r2SCAN+U predicts that YCoF7 (space group No. 14) has an E_hull of 0.0 meV/atom and a volumetric mass density of 4.08 g cm⁻³.

r2SCAN+U gives Sr2VO(AsO4)2 (space group No. 9) an E_hull of 0.0 meV/atom and a volumetric mass density of 4.74 g cm⁻³.

r2SCAN+rVV10 gives IrSbXeF12 (space group No. 9) an E_hull of 39 meV/atom, a cohesive energy (E_coh) of 3.19 eV per atom, a volumetric mass density of 4.83 g cm⁻³ and a formation energy per atom including spin-orbit coupling of -1.797 eV per atom.

r²SCAN gives Fr3NpF6 (space group No. 12) an E_hull of 9 meV/atom, a volumetric mass density of 6.37 g cm⁻³ and a formation energy per atom including spin-orbit coupling of -3.311 eV per atom.

r2SCAN+U gives strontium nickelate (SrNiO3) (space group No. 186) an E_hull of 16 meV/atom and a volumetric mass density of 5.39 g cm⁻³.

r2SCAN+U gives Li2AgPuCl8 (space group No. 2) an E_hull of 32 meV/atom and a volumetric mass density of 3.54 g cm⁻³.

r²SCAN predicts that LaBO3 (space group P-1) has an E_hull of 19 meV/atom, a cohesive energy (E_coh) of 7.05 eV per atom and a volumetric mass density of 5.02 g cm⁻³. In the lab, LaBO3 (high-temperature monoclinic, P21/m) shows a density of 5.12 g/cm³ (X-ray density).

r2SCAN+rVV10 gives LiPuBr5 (space group C2/c) an E_hull of 71 meV/atom, a cohesive energy (E_coh) of 3.38 eV per atom, a volumetric mass density of 4.63 g cm⁻³ and a formation energy per atom including spin-orbit coupling of -1.572 eV per atom.

r2SCAN+U gives KNp6O18 (space group No. 1) an E_hull of 15 meV/atom and a volumetric mass density of 6.44 g cm⁻³.

r2SCAN+rVV10 gives C13H19ClGeN2 (space group No. 2) an E_hull of 141 meV/atom, a cohesive energy (E_coh) of 4.56 eV per atom and a volumetric mass density of 1.58 g cm⁻³.

r²SCAN gives CsAg2GaF6 (space group No. 148) an E_hull of 47 meV/atom, a cohesive energy (E_coh) of 3.70 eV per atom and a volumetric mass density of 5.20 g cm⁻³.

r2SCAN+U gives K2GaNp3O12 (space group No. 2) an E_hull of 91 meV/atom and a volumetric mass density of 5.60 g cm⁻³.

r2SCAN+U predicts that Fe9Ti7O24 (space group P1) has an E_hull of 9 meV/atom and a volumetric mass density of 4.81 g cm⁻³.

r2SCAN+rVV10 gives RbKTe2 (space group No. 189) an E_hull of 28 meV/atom, a cohesive energy (E_coh) of 2.69 eV per atom, a volumetric mass density of 3.55 g cm⁻³ and a formation energy per atom including spin-orbit coupling of -0.991 eV per atom.

r²SCAN predicts that K3Tl2RhO6 (space group No. 12) has an E_hull of 0.0 meV/atom, a cohesive energy (E_coh) of 3.66 eV per atom, a volumetric mass density of 6.80 g cm⁻³ and a formation energy per atom including spin-orbit coupling of -1.210 eV per atom.

r2SCAN+U predicts that Ba10CuZn4W5O30 (space group No. 2) has an E_hull of 4 meV/atom and a volumetric mass density of 7.66 g cm⁻³.